First-principles data

compound, space group, system, theory, remark, E − E(R-3c) [meV/atom]
CO2, "P4_2/mnm, no. 136", relaxed from P42/mnm, r2SCAN meta-GGA, doubtful: it includes the strain energy of another functional's geometry, -1.27